First-principles data

| Compound | Space group | Case | Functional | Remark | Result |
|---|---|---|---|---|---|
| Zn2NiWO6 | P21/c | - | r²SCAN+U | - | electron effective mass 2.00 m_e |
| C<sub>7</sub>H<sub>12</sub>O<sub>6</sub> | P2<sub>1</sub>, no. 4 | - | r²SCAN+rVV10 | - | energy above hull 203 meV/atom; cohesive energy 4.53 eV/atom; density 1.64 g/cm³ |
| Co1 Pd2 Te4 | C2/m, no. 12 | - | r2SCAN | - | volume 22 Å³/atom |
| Ca1 Mo2 O4 | Fd-3m, no. 227 | at 300 K | r²SCAN+U | - | lattice thermal conductivity 14 W/(m K); isotopically pure lattice thermal conductivity 14 W/(m K); lattice thermal conductivity in 100 nm grains 8.1 W/(m K); lattice thermal diffusivity 5.7 mm²/s; isochoric heat capacity 2.39 MJ/(m³ K); heat capacity weighted anharmonic linewidth percent of frequency 0.83 |
| AlSe | C2/m | - | r²SCAN+SOC | - | valence spin splitting 0.00 meV; valence spin splitting coefficient α 0.00 eV Å; conduction spin splitting 0.00 meV; conduction spin splitting coefficient α 0.00 eV Å |
| Ce1 S4 Sm1 Tl2 | P2/m, no. 10 | - | r²SCAN+rVV10 | 4f levels left out | calculated band gap 0.8 eV |
| Ga2 Ir3 Mg2 | R-3m, no. 166 | - | r2SCAN | - | electrons per atom (filled shells, Ir 5d) 8.3; band centre from the Fermi level (filled shells, Ir 5d) -2.41 eV; electrons per atom (filled shells, Ga 4s) 1.2; band centre from the Fermi level (filled shells, Ga 4s) -7.08 eV; electrons per atom (filled shells, Ga 4p) 2.4; band centre from the Fermi level (filled shells, Ga 4p) -3.72 eV |
| Cd1 Mg1 Te4 Zn2 | I-42m, no. 121 | - | r²SCAN+SOC | - | undoped Seebeck coefficient (a, 900 K) -566 μV/K; undoped Seebeck coefficient (c, 900 K) -531 μV/K |
| N5 O1 Sc6 | C2/m, no. 12 | - | r2SCAN | - | mean Bader charge (Sc) 1.85 e; mean Bader charge (O) -1.50 e; mean Bader charge (N) -1.92 e |
| Ge2 O8 Pa1 Sc1 | I-4m2, no. 119 | - | r2SCAN | - | hole mass (in the ab plane) 1.3 m_e; hole mass (along c) 10 m_e |
| Br6 Ca2 Ce1 | C2/m, no. 12 | - | r²SCAN+rVV10 | - | energy above hull 46 meV/atom; cohesive energy 4.11 eV/atom; density 3.89 g/cm³ |
| fcc Cu(110)/cubic GaN(110) interface | - | - | r²SCAN+rVV10 | this method failed a lab check: work of separation | work of separation 2.00 J/m² |
| Ca1 Cu1 Ge3 | C2/m, no. 12 | - | r2SCAN | - | reflectance (450 nm) 56 %; reflectance (550 nm) 58 %; reflectance (633 nm) 58 %; reflectance (650 nm) 58 % |
| BaW2TeO9 | P21 | at 300 K | r2SCAN | - | cubic forces at classical thermal displacements percent of harmonic 14; four phonon percent of heat carrying phonons scattering 13; tunnelling percent of conductivity 26 |
| pyrite-type PdSb<sub>2</sub>(100)/tetragonal MgF<sub>2</sub>(100) interface | - | - | r²SCAN+rVV10 | this method failed a lab check: work of separation | work of separation 0.27 J/m² |
| Al2 As1 P1 | P-4m2, no. 115 | oxygen-for-phosphorus substitution, in the growth that favours it most | r²SCAN with HSE06 band edges | - | formation energy with Fermi level at valence band top (charge +1) 1.33 eV; formation energy with Fermi level at valence band top (charge -1) 4.55 eV |
| Mg2Ni3Si | R-3m | - | r2SCAN | - | field gradient Vzz (Mg) -0.51 ×10²¹ V/m²; field gradient's asymmetry (Mg) 0.00; quadrupole coupling size (Mg) 2.46 MHz; highest NQR line (Mg) 0.737 MHz; field gradient Vzz (Ni) -3.93 ×10²¹ V/m²; field gradient's asymmetry (Ni) 0.98 |
| Ni2 Sn2 Y1 | C2/m, no. 12 | - | r2SCAN | - | shear modulus 31.5 GPa; Young's modulus 85.6 GPa; Poisson ratio 0.36; density 7.59 g/cm³; hydrostatic bulk modulus 101 GPa; universal anisotropy index 0.85 |
| LaAl3(BO3)4 | R32 | - | r²SCAN+U | - | volume 9 Å³/atom |
| In2CrS4 | Imma | at 300 K | r2SCAN | - | lattice thermal conductivity (a) 4.7 W/(m K); lattice thermal conductivity (b) 4.9 W/(m K); lattice thermal conductivity (c) 3.8 W/(m K) |
| In1 Mg8 Zn2 | C2/m, no. 12 | - | r2SCAN | - | plasma frequency 5.59 eV; rms Fermi velocity 8.08 ×10⁵ m/s; resistivity times mean free path 13.8 ×10⁻¹⁶ Ω m²; lowest plasma frequency 5.35 eV; highest plasma frequency 6.00 eV; resistivity times mean free path along best axis 12.3 ×10⁻¹⁶ Ω m² |
| As1 La2 Ni3 | Fmmm, no. 69 | - | r2SCAN | - | interband ε2 (0.5 eV) 71; interband ε2 (0.75 eV) 42; interband ε2 (1 eV) 42; interband ε2 (1.25 eV) 38; interband ε2 (1.5 eV) 27; interband ε2 (2 eV) 18 |
| ThNi2B2C | I4/mmm | - | r2SCAN | - | formation energy -0.5 eV/atom |
| Ba2 Si1 Zn2 | C2/m, no. 12 | - | r2SCAN | - | elastic constant (C44) 21.4 GPa; elastic constant (C55) 16.7 GPa; elastic constant (C66) 15.7 GPa; elastic constant (C15) -3.3 GPa; elastic constant (C25) 3.2 GPa; elastic constant (C35) -2.6 GPa |